Simulation summary

NiPtCoSi₃ in No. 160, neutral Pt-site vacancy, 24-site supercell, all Δμ = 0 relative to the elemental phases | DFT-PBEsol | ΔEf 1.95 eV
BaPtInSn2 in Imm2, +1.6% biaxial strain in the (001) plane, other dimensions held | DFT-PBEsol | lowest q = 0 optical phonon frequency ν_opt (minus sign if imaginary) 46.54 cm-1
InCu₁₀La in No. 47, neutral Cu-site vacancy (site 2 of 5), simulation box of 24 atoms | r2SCAN+SOC | N(E) within ~0.4 eV of EF 0.394 states/eV per atom
GaCo₂ScC in No. 63 | DFT-r2SCAN | Fermi-level density of states 0.59 per eV per atom
SnPdCe in No. 62 | DFT-r2SCAN | plasma energy 2.06 eV | square root of the mean-square Fermi velocity 2.15 ×10⁵ m/s | resistivity–mean free path product (ρλ) 27.9 ×10⁻¹⁶ Ω m² | lowest plasma frequency ωp 1.81 eV | ωp,max 2.18 eV | best-axis ρλ 24.6 ×10⁻¹⁶ Ω m²
zincblende zinc selenide, Sbᵢ migration, q = +3 | DFT-HSE06 (remark: this method missed its lab check) | activation energy for 3D migration 0.33 eV
YRhP in P-6m2 | DFT-r2SCAN | ΔEf -1.36 eV atom⁻¹
Zr2Te in Pnma, at 600 K | DFT-r2SCAN | 3rd-order/2nd-order force ratio in percent for thermal displacements with classical statistics 21 | Γ_4ph as a percentage of Γ_total for heat-carrying phonons 7 | off-diagonal contribution to lattice thermal conductivity in percent 14
Ru₂FeTa₃ in No. 65 | DFT-r2SCAN | cell volume per atom 15.4 A^3/atom
SrEu2Ti2O7 in I4/mmm | DFT-r2SCAN | electric field gradient Vzz at Sr 1.62 ×10²¹ V/m² | η of the EFG at Sr 0.00 | absolute value of eQV_zz/h at the strontium nucleus 11.9 MHz | highest NQR transition frequency for Sr 1.99 MHz | electric field gradient Vzz at Eu -14.8 ×10²¹ V/m² | η of the EFG at Eu 0.02
AlAsSe4 in C2/c | r2SCAN+rVV10 | ΔE_hull 110 meV atom⁻¹ | cohesive energy per atom 3.30 eV atom⁻¹ | volumetric mass density 3.99 g cm⁻³
Mg₂PbSnSeTe₃ in No. 6 | SevenNet-l3i5 (machine-learned potential) | lowest q = 0 optical phonon frequency ν_opt (minus sign if imaginary) 27.63 cm-1
Ga₄Co₃(01-12) slab in No. 166, terminated by half a layer of Co, with 2 Ga beneath | DFT-r2SCAN | surface energy per unit area 1.56 J/m²
RuCuRbF₆ in No. 15 | DFT-HSE06 | theoretical direct band gap 2.43 eV
AuFeSr₂O₆ in No. 12 | r2SCAN+U | theoretical direct band gap 1.16 eV | bandgap calculated with spin–orbit coupling (SOC) 1.03 eV
AlZrB₄ in No. 51, 2/2 SL | r2SCAN+D3(BJ)-ATM | theoretical E_gap 0.00 eV